First-principles data

| crystal | symmetry | theory | result |
|---|---|---|---|
| Cs2ZnRu(CN)6 | Fm-3m | DFT-r2SCAN | field gradient's asymmetry (N) 0.00; quadrupole coupling size (N) 2.89 MHz; highest NQR line (N) 2.17 MHz |
| IrPtB | P21/m | DFT-r2SCAN | field gradient's asymmetry (B) 0.01 |
| TlYHgF6 | P312 | DFT-r2SCAN | field gradient's asymmetry (Tl) 0.00; field gradient Vzz (Y) 5.37 ×10²¹ V/m²; field gradient's asymmetry (Y) 0.00; field gradient Vzz (F) 5.25 ×10²¹ V/m²; field gradient's asymmetry (F) 0.48 |
| RbAuZrS3 | P21/m | r2SCAN+rVV10 | field gradient's asymmetry (Rb) 1; quadrupole coupling size (Rb) 14.4 MHz; highest NQR line (Rb) 8.33 MHz; field gradient Vzz (Zr) 4.55 ×10²¹ V/m²; field gradient's asymmetry (Zr) 0.88 |